Calculated properties

[rev-vdW-DF2] WMo2O8 (P-3m1), +3% biaxial strain in the (001) plane: lattice constant c = 5.675 Å, volumetric mass density = 4.971 g/cm^3, mean NN distance = 1.805 Å, min. W–1NN distance = 1.959 Å, distance from tungsten to the furthest atom in its first coordination sphere = 1.959 Å, strain component in the direction normal to (001) = -7.369 %
[DFT (r2SCAN)] La2Pt4Al5 (Fmmm): orbital-resolved DOS at EF for La 5d (eV⁻¹ per La atom) = 0.44, orbital-resolved DOS at EF for La 4f (eV⁻¹ per La atom) = 0.070, orbital-resolved DOS at EF for Pt 5d (eV⁻¹ per Pt atom) = 0.19, orbital-resolved DOS at EF for Al 3p (eV⁻¹ per Al atom) = 0.29
[r²SCAN+rVV10] C13H13NO3 (P-1): electron effective mass m* = 5.70 m0
[DFT (r2SCAN)] ordered Ta2W0.5Mo0.5 (P4/mmm): a = 3.236 Å, lattice constant c = 9.841 Å, volumetric mass density = 16.17 g/cm^3, mean NN distance = 2.776 Å, smallest interatomic separation = 2.771 Å